Compound; Symmetry; Theory; Result
tetragonal Ba₂ZrSnO₆; P4/mmm; rigid-ion Morse (force field); "unit-cell volume (Z = 1) 144.1 Å³; volume per atom 14.41 Å³"
tetragonal Ba₂MoWO₈; I4̄; PET-OMAD-S (machine-learned potential); "unit-cell volume 396.0 Å³; number of formula units Z 2"
trigonal Cu₃InI₆; P3̄1m; r2SCAN+rVV10; unit-cell volume (Z = 2) 638.4 Å³
tetragonal HfSnO₄; P4/mmm; DFT (r2SCAN); unit-cell volume (Z = 1) 64.77 Å³
cubic Ru₂TiSi; Fm3̄m; r2SCAN+D4; unit-cell volume (16 atoms) 210.4 Å³
rhombohedral Ti₄Pt; R3̄m; DFT-LDA; "unit-cell volume (hexagonal axes) 226.7 Å³; number of atoms in the cell 15; volume per atom 15.11 Å³"
Mg3PuZr2N6; C2/m; DFT (r2SCAN); "unit-cell volume 288.0 Å³; number of formula units Z 2"
ZrV3N4; Pm-3m; DFT-LDA; unit-cell volume (Z = 1) 74.39 Å³
trigonal Y₃RhSb₃; P3m1; DFT (PBEsol); "unit-cell volume 184.1 Å³; number of formula units Z 1"
orthorhombic Cd₃Hg₂S₄Te; Imm2; DFT (PBEsol); unit-cell volume (20 atoms) 533.0 Å³
ADP (ADP); I4̄2d; r2SCAN+rVV10; "unit-cell volume 405.1 Å³; number of atoms in the cell 48"
Ca6Mg5Zn; Cmmm; DFT (r2SCAN); "unit-cell volume 722.4 Å³; number of formula units Z 2"
trigonal YAl₃Te₆; P3̄1c; r2SCAN+rVV10; unit-cell volume (Z = 2) 830.8 Å³
Ba2YOsO6; Fm-3m; DFT (r2SCAN); "unit-cell volume 586.8 Å³; number of formula units Z 4; volume per atom 14.67 Å³"
Heusler Co₂FeGe; -; revTPSS; "unit-cell volume 181.3 Å³; number of formula units Z 4"
tetragonal CaSb₂O₄; P4₂/mbc; DFT (r2SCAN); "unit-cell volume 524.2 Å³; number of formula units Z 4"